Calculated properties

formula; space group; functional; volume of the conventional unit cell (6 atoms) [Å³]; volume per atom [Å³]
MnCuGa; P63/mmc; r2SCAN meta-GGA; 82.56; 13.76